Crystal; Space group; Case; Theory; Remark; Unrelaxed formation energy [eV]; Change of net moment [μB]
InGeSe3; P-31m; neutral In vacancy, In-rich; r²SCAN+rVV10; ends as Se on In's site beside a vacancy of Se; 4.79; 1